First-principles data

r²SCAN predicts that La3Au4Zn4 (Immm, #71) has a C11 of 127 GPa, a C12 of 79.8 GPa, a C13 of 57.1 GPa, a C22 of 98.4 GPa, a C23 of 59.9 GPa and a C33 of 122 GPa.